DFT results

crystal & symmetry & theory & result \\
\hline
In3Al2As5 & Imm2 & GGA-PBEsol & cell volume V (20 atoms) 517.0 Å³ \\
monoclinic Mo₃O₅ & C2/c, no. 15 & r2SCAN+U & unit cell volume (Z = 12) 1133 Å³ \\